Computed values

When Ca6AsP2I3 (C2/m, No. 12) is calculated with r2SCAN+rVV10, the C44 is 21.8 GPa, the C55 is 21.8 GPa, the C66 is 28.8 GPa, the C15 is -3.6 GPa, the C25 is 3.6 GPa and the C35 is 0.0 GPa.
We ran LDA on Cs2ZnI3Cl (Immm, No. 71) (remark: doubtful: it includes the strain energy of another functional's geometry) and found that its E_f is -1.46 eV/atom.
When CuTcF7 (C2/c, No. 15) is calculated with HSE06, the computed lowest direct bandgap is 2.31 eV.
When AuBi2 (P-3m1, No. 164) is calculated with r2SCAN+rVV10, the computed energy gap including spin-orbit interaction is 0.00 eV.
When BaCu2O2 (I41/amd, No. 141) (temperature: 300) is calculated with Boltzmann equation in PET-MAD, on a structure that the potential relaxed and DFT didn't, the orientationally averaged κph at T = 300 K from the BTE with MLIP force constants is 2.47 W/m-K, the κL along the highest-κL direction (BTE, MLIP, 300 K) is 2.76 W/m-K, the smallest principal value of the MLIP-based BTE lattice thermal conductivity tensor at 300 K is 1.88 W/m-K, the lattice thermal conductivity anisotropy ratio κ_max/κ_min at 300 K (BTE, machine-learned potential) is 1.47, the isotopically pure mean κL at 300 K (MLIP, BTE) is 2.48 W/m-K and the average phonon linewidth as a percentage of frequency at 300 K from a BTE calculation with a machine learning potential (MLP) is 4.68 %.
When LaV3O9 (P21/m, No. 11) is calculated with HSE06, the computed lowest direct bandgap is 4.22 eV and the computed energy gap including spin-orbit interaction is 4.20 eV.
When AgZn2AlSe4 (I-42m, No. 121) is calculated with r2SCAN+SOC, the σa/τ (undoped, 900 K) is 0.00031 ×10¹⁸ per Ω m s and the intrinsic σ/τ along c at 900 K is 0.00032 ×10¹⁸ per Ω m s.
When hole carriers in SrMg5Sb4 (P-3m1, No. 164) is calculated with r2SCAN+SOC (remark: The undoped crystal's own electrons and holes change the coefficient by 10 μV/K or more up to 10¹⁸ per cm³ at 600 K and up to 10¹⁹ at 900 K, and the second set's often at heavier doping and lower temperature too. Those values hang on the gap, and on giving electrons and holes the same relaxation time. r2SCAN usually makes a gap too narrow. HSE06 gives these bands a gap of 0.71 eV), the S at carrier concentration 1e+18 cm⁻³ and T = 600 K is 471 μV K⁻¹, the S at carrier concentration 1e+19 cm⁻³ and T = 600 K is 290 μV K⁻¹, the S at carrier concentration 1e+20 cm⁻³ and T = 600 K is 135 μV K⁻¹ and the S at carrier concentration 1e+21 cm⁻³ and T = 600 K is 43 μV K⁻¹.
When an Al atom occupying a Ge lattice site in K4GeSe4 (P-43n, No. 218) (6c (0.25, 0.5, 0)) is calculated with HSE06, the (+/0) level relative to the valence band maximum is 0.78 eV, the donor ionization energy (+/0) is 2.45 eV, the acceptor ionization energy (0/−) is 1.02 eV and the (0/−) level's depth below the conduction band minimum is 2.21 eV.
When HfNiAl3 (Pnma, No. 62) is calculated with r2SCAN, the average volume per atom is 15.6 Å3/atom.
We ran PBEsol+DMFT on Ni substituting for Fe in FeZn6 (Fm-3m) (1 in 4) and found that its largest long-lived d-shell local moment in the paramagnetic state is 0.489 μ_B and its max. instantaneous d moment is 1.732 μ_B.
We ran SG4 on V5Ru (Cmmm) and found that its average volume per atom is 12.9 Å3/atom.
When PbZrO3 (Imma, No. 74) is calculated with r2SCAN, the C44 is 71.6 GPa, the C55 is 69.4 GPa and the C66 is 73.0 GPa.
When Y3Ru2Ge (P4/mmm, No. 123) is calculated with r2SCAN, the real part of the dielectric function at 633 nm is -4.3 and the imaginary dielectric function ε2(633 nm) is 17.
When the Ge/Si0.25Ge0.75(001) heterojunction with Br incorporated interstitially at the interface (at a coverage of 0.79 × 10¹⁴ atoms cm⁻²) is calculated with r2SCAN (remark: the alloy is an ordered stand-in), the segregation energy from bulk Si0.25Ge0.75 is 0.01 eV and the impurity energy at the interface relative to the Ge interior is -0.04 eV.
We ran r2SCAN on Sr13Ca2 (P-1, No. 2) and found that its shortest Sr–Ca distance is 4.17 Å and its shortest Sr–Sr distance is 4.18 Å.
When RbSb4F13 (I4/m, No. 87) is calculated with r2SCAN+rVV10, the rubidium electric field gradient (Vzz) is -3.07 ×10²¹ V/m², the electric field gradient asymmetry η at the rubidium nucleus is 0.00, the size of the Rb NMR quadrupolar coupling CQ is 9.90 MHz, the maximum rubidium nuclear quadrupole resonance (NQR) frequency is 4.95 MHz, the antimony electric field gradient (Vzz) is -37.5 ×10²¹ V/m² and the electric field gradient asymmetry η at the antimony nucleus is 0.14.
We ran HSE06+SOC on n-type carriers in BaCaGe (Pnma, No. 62) and found that its S at carrier concentration 1e+18 cm⁻³ and T = 300 K is -370 μV K⁻¹, its S at carrier concentration 1e+19 cm⁻³ and T = 300 K is -182 μV K⁻¹, its S at carrier concentration 1e+20 cm⁻³ and T = 300 K is -58 μV K⁻¹ and its S at carrier concentration 1e+21 cm⁻³ and T = 300 K is -26 μV K⁻¹.
When Sr2PtZn (P4/mmm, No. 123) is calculated with PBEsol (remark: without LO-TO splitting), the ω_max(Γ) is 153 cm⁻¹.
We ran r2SCAN on the 193Ir Mössbauer spectrum of Mg4IrAg3 (P4/mmm) and found that its isomer shift at Ir nuclei with respect to a metallic Ir absorber is -0.34 mm/s.
When Sc5Rh4Al (P4/mmm, No. 123) is calculated with r2SCAN, the aluminum electric field gradient (Vzz) is 0.06 ×10²¹ V/m², the electric field gradient asymmetry η at the aluminum nucleus is 0.00, the size of the Al NMR quadrupolar coupling CQ is 0.202 MHz and the maximum aluminum nuclear quadrupole resonance (NQR) frequency is 0.061 MHz.
We ran r2SCAN+U on La4Ni3O8 (I4/mmm, No. 139) (at T = 300 K) and found that its median heat-carrier MFP is 12 nm, its κ-weighted median phonon speed is 2.7 km s⁻¹ and its median phonon lifetime (heat-carrying modes) is 6.1 ps.
We ran r2SCAN on BiMg2O2(PO4) (Pnma, No. 62) and found that its maximum polar LO phonon wavenumber is 1148 cm⁻¹.
When P substituting for S (site 3 of 4) in Hg2Zn3S4Se (Cm) (1 in 20) is calculated with r2SCAN, the lattice parameter a is 13.24 Å, the b-axis length is 3.961 Å, the length of lattice vector c is 9.812 Å, the ⟨d⟩ from the doped site to its 4 NNs is 2.372 Å and the relative change in mean atomic volume is -0.012 %.